Computed values

LaGaF (space group R-3m, #166) by r2SCAN -> cell volume V (hexagonal axes, Z = 6) 369.7 Å³